First-principles data

| Crystal | Space group | System | Functional | Remark | Result |
|---|---|---|---|---|---|
| ordered Sc0.5Al0.5N | P-4m2 | -2.4% equibiaxial strain in (001) | PET-MAD-S 1.6+D3(BJ) (machine-learned potential) | - | E(ε) − E(0) 9.067 meV per atom; average in-plane stress (tensile positive) -5.177 GPa |
| AlBNP | R3m | +3% [1-100]/[0001] shear strain | PET-MAD-S 1.6+D3(BJ) (machine-learned potential) | - | E(ε) − E(0) 2.643 meV per atom; shear stress τ 2.516 GPa |
| Zr2N2S | P63/mmc | -1.5% uniaxial strain along [1-100] | PET-MAD-S 1.6 (machine-learned potential) | - | E(ε) − E(0) 1.608 meV per atom; uniaxial stress (+ tensile, − compressive) -2.318 GPa |
| A15 Nb3Sn | Pm-3n | +1.5% biaxial strain in the (001) plane | DFT (PBEsol) | doubtful | E(ε) − E(0) 2.602 meV per atom |
| w-BN | P63mc | +2% biaxial strain in the (10-10) plane, other dimensions held | DFT (PBEsol) | - | E(ε) − E(0) 14.47 meV per atom; average in-plane stress (tensile positive) 19.39 GPa |
| YGaN2 | P3m1 | -2% equibiaxial strain in (0001) | SevenNet-l3i5 (machine-learned potential) | - | E(ε) − E(0) 5.731 meV per atom; average in-plane stress (tensile positive) -3.138 GPa |
| zinc-blende BP | F-43m | -0.75% uniaxial strain along [111] | GFN1-xTB (tight binding) | - | E(ε) − E(0) 0.756 meV per atom; uniaxial stress (+ tensile, − compressive) -2.735 GPa |
| alpha-tantalum metal | - | +0.5% equibiaxial strain in (001) | PET-MAD-S 1.6 (machine-learned potential) | - | E(ε) − E(0) 0.373 meV per atom; average in-plane stress (tensile positive) 0.607 GPa |
| gallium(III) arsenide | - | +3% equibiaxial strain in (111) | MS2 | - | E(ε) − E(0) 20.09 meV per atom; average in-plane stress (tensile positive) 4.056 GPa |
| gamma-TiAl | P4/mmm | -1.5% biaxial strain in the (001) plane | MEAM (force field) | - | E(ε) − E(0) 2.929 meV per atom; average in-plane stress (tensile positive) -2.042 GPa |
| Al2PSb | P-4m2 | +2.4% uniaxial strain along [110] | DFT-LDA | - | E(ε) − E(0) 3.219 meV per atom; uniaxial stress (+ tensile, − compressive) 1.846 GPa |
| In2Ga2Se3Te | P3m1 | +0.5% equibiaxial strain in (0001) | PBE+D3(BJ) | - | E(ε) − E(0) 0.291 meV per atom; average in-plane stress (tensile positive) 0.397 GPa |
| Pb4SSeTe2 | Pmm2 | -0.8% equibiaxial strain in (010) | PET-OMAD-S (machine-learned potential) | - | E(ε) − E(0) 1.670 meV per atom; average in-plane stress (tensile positive) -1.128 GPa |
| ordered Mg0.75Zn0.25O | Pm-3m | -1% equibiaxial strain in (001) | r2SCAN meta-GGA | - | E(ε) − E(0) 2.336 meV per atom; average in-plane stress (tensile positive) -3.586 GPa |
| cubic calcium difluoride | - | uniaxial ε_[001] = +1.5%, ε⊥ = 0 | PET-MAD-S 1.6 (machine-learned potential) | - | E(ε) − E(0) 1.535 meV per atom; uniaxial stress (+ tensile, − compressive) 2.416 GPa |
| aluminium arsenide | - | uniaxially strained by +0.8% along [001] | PET-OMAD-S (machine-learned potential) | - | E(ε) − E(0) 0.318 meV per atom; uniaxial stress (+ tensile, − compressive) 0.546 GPa |
| ordered Sc0.5In0.5N | P-4m2 | ε_biax = +2% in the (001) plane, all other strains zero | PET-OMAD-S (machine-learned potential) | - | E(ε) − E(0) 10.46 meV per atom; average in-plane stress (tensile positive) 5.441 GPa |
| ordered PbTe0.5S0.5 | P4/mmm | +1.8% [110]/[001] shear strain | PET-OMAD-S (machine-learned potential) | - | E(ε) − E(0) 0.298 meV per atom; shear stress τ 0.178 GPa |
| aluminium nitride | - | ε_biax = +2% in the (0001) plane, all other strains zero | MEAM (force field) | - | E(ε) − E(0) 13.16 meV per atom; average in-plane stress (tensile positive) 9.546 GPa |
| MgO | Fm-3m | -1.2% biaxial strain in the (001) plane | rigid-ion Morse (force field) | - | E(ε) − E(0) 2.942 meV per atom; average in-plane stress (tensile positive) -4.250 GPa |
| white tin (elemental tin) | - | ε_biax = +2% in the (001) plane, all other strains zero | PBE+D3(BJ) | doubtful | E(ε) − E(0) 8.743 meV per atom |
| palladium | - | ε_biax = +2.25% in the (001) plane, all other strains zero | PET-MAD-S 1.6 (machine-learned potential) | - | E(ε) − E(0) 15.43 meV per atom; average in-plane stress (tensile positive) 6.953 GPa |
| ordered Ga0.5Al0.5N | R3m | +1.6% equibiaxial strain in (0001) | PET-MAD-S 1.6 (machine-learned potential) | - | E(ε) − E(0) 8.219 meV per atom; average in-plane stress (tensile positive) 7.316 GPa |
| B2 ruthenium monoaluminide | Pm-3m | ε_biax = +2.4% in the (001) plane, all other strains zero | DFT (PBEsol) | doubtful | E(ε) − E(0) 22.02 meV per atom |
| lanthanum yttriate | P3m1 | uniaxial ε_[11-20] = +3%, ε⊥ = 0 | DFT (PBEsol) | - | E(ε) − E(0) 8.355 meV per atom; uniaxial stress (+ tensile, − compressive) 6.261 GPa |
| YSc2InN4 | I4/mmm | uniaxially strained by +2.25% along [100] | DFT (PBEsol) | - | E(ε) − E(0) 4.995 meV per atom; uniaxial stress (+ tensile, − compressive) 5.687 GPa |
| copper | - | uniaxially strained by +1% along [111] | EAM (force field) | - | E(ε) − E(0) 0.705 meV per atom; uniaxial stress (+ tensile, − compressive) 1.909 GPa |
| K3RbSeTe4 | Imm2 | -1.5% biaxial strain in the (001) plane | DFT (PBEsol) | - | E(ε) − E(0) 1.883 meV per atom; average in-plane stress (tensile positive) -0.492 GPa |
| LiBGeO4 | I-4 | -0.8% equibiaxial strain in (001) | DFT (PBEsol) | - | E(ε) − E(0) 0.684 meV per atom; average in-plane stress (tensile positive) -1.047 GPa |
| Mg2ZnO3 | P-3m1 | +1.6% uniaxial strain along [0001], other dimensions held | rigid-ion Morse (force field) | - | E(ε) − E(0) 2.381 meV per atom; uniaxial stress (+ tensile, − compressive) 5.054 GPa |
| ordered Mg0.5Zn0.5O | P-4m2 | +0.8% equibiaxial strain in (100) | PET-OMat-S+D3(BJ) (machine-learned potential) | - | E(ε) − E(0) 1.032 meV per atom; average in-plane stress (tensile positive) 1.717 GPa |
| gallium(III) phosphide | - | ε_biax = +1% in the (001) plane, all other strains zero | GFN1-xTB (tight binding) | - | E(ε) − E(0) 2.141 meV per atom; average in-plane stress (tensile positive) 1.519 GPa |